Simulation summary

compound & symmetry & case & method & result \\
\hline
LaZrSi & P4/nmm & - & PET-OMAD-S (machine-learned potential) & VRH shear modulus G 37.69 GPa; Hill Young's modulus E$_{H}$ 95.55 GPa; elastic tensor component C$_{11}$ 172.9 GPa; elastic tensor component C$_{12}$ -24.44 GPa; elastic tensor component C$_{13}$ 49.43 GPa; elastic tensor component C$_{33}$ 125.1 GPa \\
SiGe & Pnnm & on the lattice of SiSn & SevenNet-0 (machine-learned potential) & VRH shear modulus G 22.86 GPa; Hill Young's modulus E$_{H}$ 51.18 GPa; Poisson's ratio (Voigt–Reuss–Hill average) 0.120; longitudinal sound velocity v$_{l}$ (polycrystalline) 4.187 km s⁻¹; transverse acoustic velocity v$_{T}$ in polycrystalline form 2.752 km s⁻¹; Debye temperature derived from elastic moduli 296.5 K \\
Rb$_{2}$KTlBr$_{4}$ & P2/m & - & N12 & VRH shear modulus G 6.90 GPa; Hill Young's modulus E$_{H}$ 17.70 GPa; Poisson's ratio (Voigt–Reuss–Hill average) 0.282; longitudinal sound velocity v$_{l}$ (polycrystalline) 2.421 km s⁻¹; transverse acoustic velocity v$_{T}$ in polycrystalline form 1.333 km s⁻¹ \\
MgSc$_{2}$CAs & P4/mmm & - & SevenNet-0 (machine-learned potential) & VRH shear modulus G 27.02 GPa; Hill Young's modulus E$_{H}$ 74.06 GPa; elastic tensor component C$_{11}$ 169.2 GPa; elastic tensor component C$_{12}$ 52.07 GPa; elastic tensor component C$_{13}$ 67.87 GPa; elastic tensor component C$_{33}$ 144.8 GPa \\
KTlPdCl$_{3}$Br & Pm & - & PET-OMat-S (machine-learned potential) & VRH shear modulus G 5.97 GPa; Hill Young's modulus E$_{H}$ 15.37 GPa; maximum phonon frequency at Γ (simulation cell) 310.4 1/cm; energy of mixing ΔE$_{mix}$ (reference states: Tl$_{2}$PdCl$_{3}$Br and K$_{2}$PdCl$_{3}$Br, both in space group Amm2) 0.138 meV per atom; Poisson's ratio (Voigt–Reuss–Hill average) 0.286; longitudinal sound velocity v$_{l}$ (polycrystalline) 2.274 km s⁻¹ \\
Ta$_{2}$Au & C2/m & on the lattice of V2Au & PET-OMat-S (machine-learned potential) & VRH shear modulus G 70.91 GPa; Hill Young's modulus E$_{H}$ 200.4 GPa; Poisson's ratio (Voigt–Reuss–Hill average) 0.413; longitudinal sound velocity v$_{l}$ (polycrystalline) 4.801 km s⁻¹; transverse acoustic velocity v$_{T}$ in polycrystalline form 1.847 km s⁻¹; Debye temperature derived from elastic moduli 253.6 K \\
Mn2Au4Ni3 & C2/m & - & PET-OMat-S (machine-learned potential) & VRH shear modulus G 46.38 GPa; Hill Young's modulus E$_{H}$ 125.0 GPa; Poisson's ratio (Voigt–Reuss–Hill average) 0.347; longitudinal sound velocity v$_{l}$ (polycrystalline) 3.826 km s⁻¹; transverse acoustic velocity v$_{T}$ in polycrystalline form 1.851 km s⁻¹; Debye temperature derived from elastic moduli 253.2 K \\
Cd$_{2}$Zn$_{2}$Hg$_{2}$S$_{3}$Se$_{3}$ & Cm & - & PET-MAD-S 1.6 (machine-learned potential) & VRH shear modulus G 18.74 GPa; Hill Young's modulus E$_{H}$ 50.58 GPa; maximum phonon frequency at Γ (simulation cell) 299.0 1/cm; energy of mixing ΔE$_{mix}$ (reference states: Cd$_{2}$Hg$_{4}$S$_{3}$Se$_{3}$ and Cd$_{2}$Zn$_{4}$S$_{3}$Se$_{3}$, both in space group Cm) 11.57 meV per atom; Poisson's ratio (Voigt–Reuss–Hill average) 0.349; longitudinal sound velocity v$_{l}$ (polycrystalline) 3.677 km s⁻¹ \\